Calculations on Ge2SeTe (No. 11) with rev-vdW-DF2 yield a unit cell volume of 412.1 Å³, a number of atoms in the cell of 16 and a volume per atom of 25.75 Å³.

With r2SCAN meta-GGA, we obtain for EuF3 (No. 62) a unit cell volume of 203.5 Å³ and a number of formula units Z of 4.

With r2SCAN meta-GGA, we obtain for fluoborite (Mg3(BO3)F3) a unit cell volume of 206.0 Å³ and a number of formula units Z of 2.

With DFT (PBEsol), we obtain for NiSbS (P213) a unit cell volume of 200.9 Å³ and a number of formula units Z of 4.

With r²SCAN+U, we obtain for Sr2CoSbO6 (C2/m) a unit cell volume (20 atoms) of 247.6 Å³ and a volume per atom of 12.38 Å³.

With PET-MAD-S 1.6 (machine-learned potential), we obtain for YSc2GaAlN5 (No. 8) a unit cell volume (20 atoms) of 223.5 Å³.

With MS-PBEl, we obtain for Mn2P (No. 140) a unit cell volume of 126.9 Å³ and a number of atoms in the cell of 12.

With PET-OMat-S+D3(BJ) (machine-learned potential), we obtain for In3Al3PAs5 (No. 156) a unit cell volume (12 atoms) of 300.6 Å³.